DFT results

PET-OMat-S (machine-learned potential) gives ZnMnS2 (P4/mmm) a cell volume of 67.94 Å³ and a number of formula units Z of 1. PBE gives PtRb2O2 (Immm) a volume of the unit cell of 189.9 Å³, a number of atoms in the cell of 10 and a volume per atom of 18.99 Å³.